Computed values

W2ReSSe5 (Cm), +3% biaxial strain in the (001) plane, other dimensions held by r2SCAN+rVV10 -> density of states within about 0.2 eV of the Fermi level 0.535 states/eV per atom